Computed values

Calculations on the (010) surface of Ag₂FeF₆ (C2/m) (Ag termination above 2 F) with DFT (r2SCAN) yield a μ_loc (topmost Fe atoms) of 3.74 μ_B. With r2SCAN+U, we obtain for the (110) surface of MnV₂O₆ (manganese(II) metavanadate) (C2/c) (O (out of VO) termination above V (out of VO) and 2 O) a μ_loc (topmost Mn atoms) of 4.08 μ_B. Calculations on the (011̄) surface of triclinic gadolinium disilicate (3 O termination above O) with DFT (r2SCAN) yield a μ_loc (topmost Gd atoms) of 6.84 μ_B. Calculations on the (0001) surface of CuTi₂S₄ (R3̄m) (a half-occupied layer of Ti termination above Cu and 3 S) with DFT (r2SCAN) yield a μ_loc (topmost Ti atoms) of 0.71 μ_B.